We ran r2SCAN on Lu4N2S2Se (space group C2/m) and found that its average high-frequency dielectric constant is 6.242 and its polarization-averaged long-wavelength refractive index is 2.498.
When Ag3In2GaO6 (space group C2/m) is calculated with r²SCAN+D4 (remark: doubtful), the average high-frequency dielectric constant is 5.271 and the polarization-averaged long-wavelength refractive index is 2.296.
We ran r²SCAN+D4 on BeCdSe2 (space group I-42d) and found that its average high-frequency dielectric constant is 6.155, its polarization-averaged long-wavelength refractive index is 2.481 and its birefringence Δn (n_e − n_o) is -0.092.
We ran PBEsol on Na4Hg4TeSe3 (space group Cm) (remark: doubtful) and found that its average high-frequency dielectric constant is 7.814 and its polarization-averaged long-wavelength refractive index is 2.795.